First-principles data

- InAlSn3N4 (#160): r2SCAN+rVV10 cell volume per atom 15.7 A^3/atom
- K3PuO4(OH)2·2H2O (P21/c), at 300 K: r2SCAN frequency at 50% cumulative lattice thermal conductivity 38 cm⁻¹, frequency at 90% cumulative lattice thermal conductivity 130 cm⁻¹